DFT results

## MoNb2W8 (C2/m, #12)
r²SCAN results
second-order elastic constant C46: 0.7 GPa

## IrTe4V (Cm, #8)
r²SCAN+rVV10 results
energy cost of exfoliation per unit area (ΔE_exf): 24.8 meV/Å^2
exfoliation energy: 100 meV per atom
vacuum level difference between the two sides of the monolayer: 0.01 eV

## B1 HoN, p-type carriers
r²SCAN + SOC results
remark: The undoped crystal's own electrons and holes change the coefficient by 10 μV/K or more up to 10¹⁹ per cm³ at 600 K and up to 10²⁰ at 900 K, and the second set's often at heavier doping and lower temperature too. Those values, of which some even have their sign reversed, hang on the gap, and on giving electrons and holes the same relaxation time. r2SCAN usually makes a gap too narrow. In the DFT code and without spin-orbit coupling, HSE06 gives these bands a gap of 0.89 eV
highest power factor normalised by the relaxation time at 300 K with a Seebeck coefficient of magnitude no less than 100 microvolts per K: 7.6 ×10¹⁰ W/(m K² s)

## VMnPd4 (Pmmm)
r²SCAN results
product of resistivity and electron mean free path along the least favourable axis: 27.8 ×10⁻¹⁶ Ω m²

## Al24OsRe23Si24 (Amm2, #38), compare: mixture
RPBE results
V_0 (RPBE): 13.90 Å^3/atom
ΔE_f (RPBE): -0.402 eV/atom

## BaIrO6Si (P312, #149), +4.5% shear strain between [0001] and [11-20]
LDA results
mean density of states in a window of roughly ±0.2 eV centred on E_F: 0.761 states/eV per atom
spin polarization around the Fermi energy: 14.36 %
max. atomic spin moment m_s: 0.340 μB

## O8Sr6Ti (Fm-3m, #225), Co_Ti, in the growth that favours it most
r²SCAN with HSE06 band edges results
remark: further charges may be stable
defect formation energy at the valence band maximum (q = -3): 10.18 eV

## Ti4Mo3 (C2/m), -3% biaxial strain in the (100) plane
GGA-PBEsol results
mean density of states in a window of roughly ±0.2 eV centred on E_F: 1.172 states/eV per atom
energy difference ΔE with respect to the unstrained lattice: 18.43 meV per atom
average in-plane normal stress (+ tensile, − compressive): -6.114 GPa

## Pt3Sb (I4/mmm, #139), p-type carriers
HSE06 + SOC results
Seebeck coefficient S at T = 900 K and doping concentration 1e+18 cm⁻³: -4 μV K⁻¹
Seebeck coefficient S at T = 900 K and doping concentration 1e+19 cm⁻³: -4 μV K⁻¹
Seebeck coefficient S at T = 900 K and doping concentration 1e+20 cm⁻³: -3 μV K⁻¹

## Au3PdV (Cm, #8), double counting: fixed, bands: r2scan, kelvin: 600
r²SCAN+DMFT at 600 K with a fixed double counting results
magnetic-ion contribution to the states at the poorer edge of the DMFT gap (0 if there is no gap or a wide band sets it): 0.00 %

## B10CaO19Pu2 (C2, #5)
r²SCAN results
magnetisation μ_0M: 0.36 T

## AgHg2InS4 (Cm)
r²SCAN+rVV10 results
second-order elastic constant C44: 12.1 GPa
second-order elastic constant C55: 14.7 GPa
second-order elastic constant C66: 11.9 GPa
second-order elastic constant C15: 8.2 GPa
second-order elastic constant C25: -0.5 GPa
second-order elastic constant C35: 1.3 GPa

## alpha-C3Mg2, +2% biaxial strain in the (001) plane
r²SCANh results
theoretical band gap: 2.3 eV

## CuFeN (P4/nmm, #129), at 12 GPa
r²SCAN results
lowest zone-centre optic mode frequency (negative when imaginary): 88.17 cm-1

## CH4NaO7P2Sm (P21/c, #14)
r²SCAN+rVV10 results
remark: 4f levels left out
hull distance: 59 meV per atom
crystal density: 3.65 g/cm^3

## Li6O6U (R-3m, #166)
r²SCAN results
constant-volume specific heat capacity at 298 K: 0.631 J g⁻¹ K⁻¹

## Ni2Cu7 (P-62m)
r²SCAN results
cell length a: 6.897 Å
c lattice constant: 2.463 Å

## BaC4O4 (I4/mcm), (100) surface
r²SCAN+rVV10 results
surface ionization potential: 5.3 eV

## SrAlSiN3 (P21)
r²SCAN results
r2SCAN band gap without spin-orbit coupling: 3.88 eV

## ordered CaHg0.75Cd0.25 (R-3m, #166)
r²SCAN results
imaginary dielectric function ε_2 (interband only) at 0.5 eV: 39
imaginary dielectric function ε_2 (interband only) at 0.75 eV: 12
imaginary dielectric function ε_2 (interband only) at 1 eV: 7.6
imaginary dielectric function ε_2 (interband only) at 1.25 eV: 5.9
imaginary dielectric function ε_2 (interband only) at 1.5 eV: 5.6
imaginary dielectric function ε_2 (interband only) at 2 eV: 6.4

## AuK3O3 (P21/c, #14)
r²SCAN results
theoretical direct gap E_g^dir: 2.28 eV
theoretical electronic band gap E_g with SOC included: 2.20 eV

## Ga7AlP8 (F-43m), Mg on Al's site
HSE results
transition level ε(0/-) measured from the VBM: 0.07 eV
transition level ε(0/-) measured down from the CBM: 2.20 eV

## Ba2FeO6Y (Fm-3m, #225), at 300 K
r²SCAN+U results
cubic-to-harmonic force ratio in percent at classical thermal displacements: 16
percentage share of four-phonon interactions in the scattering of heat-conducting phonons: 9
coherences' conductivity κ_C as a percentage of total lattice thermal conductivity: 4

## junction between La0.5Y0.5InO3 and SrZrO3 (substrate: SrZrO3(001))
a dielectric-dependent hybrid + SOC results
remark: this method failed a lab check: barrier for electrons
barrier height for electrons going from La0.5Y0.5InO3 to SrZrO3: 0.589 eV